filled skutterudite ThRu4P12; DFT-r2SCAN; volume 15.5 Å³ per atom